Calculated properties

| Formula | Symmetry | Method | Volume [Å^3/atom] |
|---|---|---|---|
| Ca5Sn2As6 | Pbam | r2SCAN+rVV10 | 25.4 |
| LiHfRhPb | F-43m | r2SCAN meta-GGA | 17.0 |